| compound | symmetry | method | mean spins with what they induce (Ni) [μB] |
|---|---|---|---|
| orthorhombic nickel(II) niobate (NiNb₂O₆) | No. 60 | r2SCAN+U | 2 |